With r2SCAN, we obtain for rhombohedral Li2TaSbO6 (R-3, rhombohedral) a volume of the unit cell (hexagonal axes) of 313.8 Å³ and a number of atoms in the cell of 30.
Calculations on ScTiCu4SiAl (P4/mmm) with AM05 yield a volume of the unit cell of 107.4 Å³ and a number of atoms in the cell of 8.
With BEEF-vdW, we obtain for tetragonal NiLi8 intermetallic (I4/mmm, tetragonal) a conventional cell volume of 300.8 Å³, a number of formula units Z of 2 and a volume per atom of 16.71 Å³.
Calculations on antifluorite Li2Te (Fm-3m, cubic) with LAK yield a unit cell volume of 289.6 Å³ and a number of formula units Z of 4.